We ran r²SCAN+U on lithium cobalt phosphate (LiCoPO₄) (Pc) and found that its ρ is 3.27 g/cm3 and its ΔE vs. competing phases is 37 meV atom⁻¹.
We ran r2SCAN meta-GGA on CsTmMo₂O₈ (Pccm) and found that its ρ is 5.44 g/cm3 and its ΔE vs. competing phases is -44 meV atom⁻¹.
We ran r2SCAN meta-GGA on HfRuBe2 (Cmcm) and found that its ρ is 9.63 g/cm3, its E_coh per atom is 5.35 eV per atom and its Fermi-level density of states is 0.439 per eV per atom.
We ran r²SCAN+rVV10 on SnGeCl₂F₂ (P2₁) and found that its ρ is 3.87 g/cm3 and its E_coh per atom is 3.71 eV per atom.
We ran r2SCAN meta-GGA on PtPb2 (I4/mmm) and found that its ρ is 13.24 g/cm3, its E_coh per atom is 3.91 eV per atom and its Fermi-level density of states is 0.57 per eV per atom.
We ran r2SCAN meta-GGA on CaPb₂AuO₆ (Cmmm) and found that its ρ is 8.43 g/cm3, its ΔE vs. competing phases is 21 meV atom⁻¹, its E_coh per atom is 4.14 eV per atom and its Fermi-level density of states is 0.14 per eV per atom.
When sphalerite-type cadmium selenide (biaxially strained by +1.6% in the (001) plane) is calculated with GGA-PBEsol, the ρ is 5.585 g/cm3, the mean NN distance is 2.645 angstrom, the shortest center-to-vertex distance in the Cd coordination polyhedron is 2.645 angstrom, the maximum distance from Cd to its first-shell neighbors is 2.645 angstrom and the strain component in the direction normal to (001) is -2.361 %. Experimentally, unstrained CdSe (zinc blende, F-43m) has a density of 5.66 g/cm³.
We ran r²SCAN+rVV10 on KMg₄As₂P (R-3m) and found that its ρ is 2.73 g/cm3, its ΔE vs. competing phases is 40 meV atom⁻¹ and its E_coh per atom is 3.01 eV per atom.
When Zr2Ga3 (Fdd2) is calculated with r2SCAN meta-GGA, the ρ is 7.25 g/cm3, the ΔE vs. competing phases is -3 meV atom⁻¹, the E_coh per atom is 4.67 eV per atom and the Fermi-level density of states is 0.46 per eV per atom.
We ran r2SCAN meta-GGA on magnesium aluminum hydride (MgAl₂H₈) (P-3m1) and found that its ρ is 1.04 g/cm3, its ΔE vs. competing phases is 44 meV atom⁻¹ and its E_coh per atom is 2.59 eV per atom. Experimentally, it has a density of 1.1 g/cm³.
When HfTi₂Ga₄ (I4/mmm) is calculated with r2SCAN meta-GGA, the ρ is 8.03 g/cm3, the E_coh per atom is 4.40 eV per atom and the Fermi-level density of states is 0.605 per eV per atom.
When BiTaO₃Te (P2₁/m) is calculated with r2SCAN meta-GGA, the ρ is 7.59 g/cm3 and the E_coh per atom is 5.45 eV per atom.